Calculated properties

PBE+U gives Cr2Si2O7 (C2/m) a magnetic moment per formula unit of 0.00 μB.
HSE06 hybrid DFT gives CaPtO3 (Cmcm) a magnetic moment per formula unit of 0.00 μB.
DFT (PBEsol) gives Ir₁₇Ru₁₀ (F4̄3m, #216) a magnetic moment per formula unit of 0.00 μB.
r²SCAN+rVV10 predicts that MgSb₄Te₄ (R3m, #160) has a magnetic moment per formula unit of 0.00 μB.
r²SCAN+D4 predicts that trigonal GeSb₂Te₄ has a magnetic moment per formula unit of 0.00 μB.
HSE12s predicts that RuNiCo₆Rh₄ (P1̄, #2) (remark: another spin order may be lower) has a magnetic moment per formula unit of 19.64 μB.
r2SCAN meta-GGA gives RuOs3AlSi3 (R3) a magnetic moment per formula unit of 0.00 μB.
r²SCAN+rVV10 gives Ca₃As₂O₈ (R3̄m, #166) a magnetic moment per formula unit of 0.00 μB.
r²SCAN+U gives CrZn₃HgCl₈ (C2, #5) a magnetic moment per formula unit of 0.00 μB.
DFT (PBEsol) gives MoLi₂NaF₆ (R3̄, #148) (remark: another spin order may be lower) a magnetic moment per formula unit of 3.0 μB.
r2SCAN meta-GGA predicts that SnZnCuCrVMg (Cm, #8) (remark: the magnetic order is undecided) has a magnetic moment per formula unit of 0.65 μB.
optB86b-vdW gives 3R-TaS₂ (R3m, #160) a magnetic moment per formula unit of 0.00 μB.